crystal & space group & method & result \\
\hline
Ga2Te3 & Cc & PET-MAD-S 1.6 (machine-learned potential) & unit cell volume (20 atoms) 640.7 Å³ \\
ScBa2TaO6 & Pmm2 & SevenNet-l3i5 (machine-learned potential) & unit cell volume (Z = 1) 145.2 Å³; volume per atom 14.52 Å³ \\